Computed values

- LiMn2Ti2VO8 (P43212): r2SCAN+U (remark: the magnetic order is undecided) magnetic moment per atom 0.21 μB/atom
- cubic perovskite SrFeO3 (Pm-3m), +2% biaxial strain in the (001) plane, other dimensions held: PBEsol+DMFT largest long-lived d-shell local moment in the paramagnetic state 3.761 Bohr magnetons, instantaneous d-shell moment (maximum over sites) 3.921 Bohr magnetons
- NaSmCoWO6 (P21), at 600 K: r2SCAN+U median heat-carrier MFP 18 nm, median phonon group velocity (heat-carrying modes) 2.7 km s⁻¹, median relaxation time τ of the heat carriers 6.3 ps
- CsCu4Se3 (P4/mmm): r2SCAN bulk modulus B 43 GPa
- Ca6TiO8 (Fm-3m), at 300 K: r2SCAN percentage ratio of third-order to harmonic forces under classical thermal sampling 14, percent of heat-carrying phonon scattering due to four-phonon processes 4, coherence contribution to lattice thermal conductivity in percent 7
- CeLuCu2O2S2 (P4mm): HSE06 calculated E_g^dir 2.33 eV
- Sr2Ag3Al (Cm): r2SCAN C44 17.6 GPa, C55 16.4 GPa, C66 19.1 GPa, C15 2.7 GPa, C25 6.1 GPa, C35 0.1 GPa
- GaAlO3 (R3c): r2SCAN mass per unit volume 5.32 g cm⁻³, energy above the lowest-energy combination of other phases 15 meV atom⁻¹, cohesive energy per atom 5.67 eV/atom